Calculated properties

LaScNi2C4 [C2/m, #12] was studied in DFT-r2SCAN, where its cell volume V equals 195.4 Å³ and its number of atoms in the cell equals 16.

BaCaNI [R3m, #160] was studied in DFT-r2SCAN, where its unit cell volume (hexagonal axes) equals 323.8 Å³, its number of atoms in the cell equals 12 and its volume per atom equals 26.98 Å³.

Within DFT-HSE06, Cs2LiGe3As [R3m, #160] is found to have a volume of the conventional unit cell (hexagonal axes) of 665.5 Å³ and a number of atoms in the cell of 21.

Within r2SCAN+rVV10, Ag4PbHgO4 [C2, #5] is found to have a unit-cell volume (20 atoms) of 329.8 Å³ and a volume per atom of 16.49 Å³.

GaSb-I was studied in PET-OMat-S (machine-learned potential), where its unit cell volume (8 atoms) equals 240.1 Å³.

Within DFT-r2SCAN, CdAl4As4S [R3m] is found to have a volume of the unit cell (hexagonal axes) of 698.1 Å³ and a number of formula units Z of 3.

Within LAK, Al3NAs2 [I-4m2, #119] is found to have a volume of the conventional unit cell (Z = 2) of 217.8 Å³ and a volume per atom of 18.15 Å³.

RePd6Au2 [C2/m, #12] was studied in PET-OMat-S (machine-learned potential), where its volume of the unit cell equals 281.9 Å³ and its number of atoms in the cell equals 18.

Within MS0, Pb2FeNbO6 [Fm-3m, #225] (remark: not the ground state; doubtful) is found to have a cell volume V (40 atoms) of 483.7 Å³ and a volume per atom of 12.09 Å³.

CuCoAl2 [Fm-3m] was studied in DFT-PBE, where its volume of the conventional unit cell equals 198.5 Å³, its number of formula units Z equals 4 and its volume per atom equals 12.41 Å³.

Within DFT-r2SCAN, Hf2CuNi3Al2 [P-4m2, #115] is found to have a conventional cell volume of 111.9 Å³ and a number of formula units Z of 1.

Within PBE+U, KIn2CrF10 [Pmma, #51] is found to have a cell volume V (28 atoms) of 407.7 Å³ and a volume per atom of 14.56 Å³.